First-principles data

With r2SCAN, we obtain for Cu11YZn [C2/m] a volume-normalised absorption cross-section of a small spherical particle in water over 400–700 nm of 20 μm²/μm³ and a volume-normalised absorption cross-section of a small spherical particle in water over 700–1350 nm of 2.5 μm²/μm³.
Calculations on maricite FeNaO4P with r2SCAN+U yield a distance between the nearest phosphorus and oxygen atoms of 1.54 Å, a distance between the nearest iron and oxygen atoms of 2.02 Å and a distance between the nearest sodium and oxygen atoms of 2.27 Å.
Calculations on Zr2FeP [Amm2] with r2SCAN yield a zirconium 4d density of states at the Fermi energy per eV per zirconium atom of 0.67, an iron 3d density of states at the Fermi energy per eV per iron atom of 0.73 and a phosphorus 3p density of states at the Fermi energy per eV per phosphorus atom of 0.071.
With r2SCAN+rVV10, we obtain for Cl4CsTlZn [P21/m] an energy offset between the first and second valence bands of 0.07 eV.
Calculations on VCu3 [Fm-3m] with optPBE-vdW yield a lowest optical phonon frequency at Γ (imaginary shown as negative) of 171.0 1/cm.
With r2SCAN, we obtain for Al4La3Si2 [C2/m] a volume-normalised absorption cross-section of a small spherical particle in water over 400–700 nm of 16 μm²/μm³ and a volume-normalised absorption cross-section of a small spherical particle in water over 700–1350 nm of 4.4 μm²/μm³.
With PET-OMat-S (machine-learned potential), we obtain for GaIr2Mg [Fm-3m] (remark: without LO-TO splitting) an ω_max(Γ) of 335 1/cm.
With r2SCAN+rVV10, we obtain for P-3m1 TiSe2(0001) on P63/mmc MoSe2(0001) a shortest film–substrate distance of 3.47 Å and an interface dipole potential of 0.24 eV.
Calculations on BiCu2O3 [C2/m] with r2SCAN+U yield an electric field gradient Vzz at Bi of -34.3 ×10²¹ V/m², a Bi-site field-gradient asymmetry parameter of 0.45, an absolute value of eQV_zz/h at the bismuth nucleus of 350 MHz and a frequency of the uppermost Bi NQR line of 57.4 MHz.
Calculations on ScZr5In2 [Pbam] with r2SCAN yield a ρλ product along the least favorable axis of 22.4 ×10⁻¹⁶ Ω m².
Calculations on HfMoO4 [C2/m] with r2SCAN+U yield a bulk modulus B0 of 230 GPa.
With r2SCAN+rVV10, we obtain for C26H38N4O8P2 [P-1] an energy offset between the first and second valence bands of 0.25 eV.
Calculations on Ag2F8Sr [I422] with r2SCAN yield an avg. on-site spring constant k of Ag of 493 N/m, an avg. on-site spring constant k of Sr of 115 N/m and an avg. on-site spring constant k of F of 127 N/m.
With r2SCAN, we obtain for Ag2BiS3 [P-1] an elastic constant C44 of 16.9 GPa, an elastic constant C55 of 17.2 GPa, an elastic constant C66 of 18.8 GPa, an elastic constant C14 of 1.4 GPa, an elastic constant C15 of 4.2 GPa and an elastic constant C16 of 11.3 GPa.
With r2SCAN+rVV10 and r2SCAN, we obtain for As3GeSi2 [C2/m] an averaged LO-phonon energy ELO of 32 meV.
With r2SCAN, we obtain for CaCu5-type Co5Th a magnetisation μ0M of 0.96 T and a spin polarization at the Fermi level of -72 %. Measurements on it find a saturation moment per atom of 0.783 μB (0 K).
Calculations on EuAgTeF [P4/nmm] (on the lattice of EuAgSeF) with PBEsol yield a largest local magnetic moment (spin contribution) of 6.703 μ_B.
With r2SCAN, we obtain for ordered SrMgGe0.5Si0.5 [P-6m2] a mean atoms-in-molecules (AIM) basin volume for Sr of 21.2 Å³, a mean atoms-in-molecules (AIM) basin volume for Mg of 9.4 Å³, a mean atoms-in-molecules (AIM) basin volume for Ge of 50.4 Å³ and a mean atoms-in-molecules (AIM) basin volume for Si of 50.4 Å³.
Calculations on ordered Mg0.2Zn0.8S0.2Se0.8 [I-4m2] with r2SCAN yield an atomic volume of 22.7 Å3/atom.
Calculations on Ni on Li's site in LiTlS [P4/nmm] (in the growth that favours it most) with r2SCAN+rVV10 with HSE06 band edges yield an energy of defect formation with the Fermi level at the gap centre of 0.10 eV.
Calculations on Ti2Zn3Rh3 [R-3m] (1 + 1 superlattice) with PET-OMat-S (machine-learned potential) yield a bulk modulus B0 of 166 GPa.
Calculations on a dilute P solute in L12 Mn3Ge [Pm-3m] with r2SCAN (remark: it replaces Ge; with a chemical potential of -0.48 eV for the replaced atom) yield a solution energy E_sol (elemental solute reference) of -0.80 eV.
With r2SCAN+rVV10, we obtain for SSeSi [P21/c] a one-dimensional rms displacement of Si atoms at 298 K of 0.134 Å, a one-dimensional rms displacement of Se atoms at 298 K of 0.146 Å and a one-dimensional rms displacement of S atoms at 298 K of 0.149 Å.
Calculations on Mn7O12Sm [Im-3] with r2SCAN+U yield an atomic volume of 10.3 Å3/atom.
Calculations on F12Fr2RbV3 [R-3] with r2SCAN+U shifted to the HSE06 gap yield a refractive index perpendicular to the c axis at 589 nm of 1.55 and a refractive index n in the crystallographic c direction at λ = 589 nm of 1.58.
With r2SCAN+U, we obtain for CrGaLiO4 [C2/c] a CBM effective mass of 3.10 m₀.
Calculations on AlCTi2 MAX phase with r2SCAN yield an imaginary part of the interband dielectric function at 0.5 eV of 25, an imaginary part of the interband dielectric function at 0.75 eV of 27, an imaginary part of the interband dielectric function at 1 eV of 23, an imaginary part of the interband dielectric function at 1.25 eV of 22, an imaginary part of the interband dielectric function at 1.5 eV of 17 and an imaginary part of the interband dielectric function at 2 eV of 15.
With r2SCAN, we obtain for CSc [Pnma] a bulk modulus B0 of 162 GPa.
With r2SCAN, we obtain for Fe4P3 [C2/m] a 3d orbital population per Fe atom (occupied states) of 6.9, a centre of gravity of the occupied Fe 3d states with respect to the Fermi energy of -2.80 eV, a 3p orbital population per P atom (occupied states) of 3.7 and a centre of gravity of the occupied P 3p states with respect to the Fermi energy of -5.35 eV.
Calculations on Y3RhAu2Zn3 [P-62m] with r2SCAN yield a density of states at the Fermi energy of 0.77 per eV per atom.
Calculations on Ag6S8SnW [F-43m] with r2SCAN yield a bulk modulus B0 of 40 GPa.
Calculations on AuLi3S2 [R32] with LDA yield an enthalpy of formation of -0.87 eV/atom.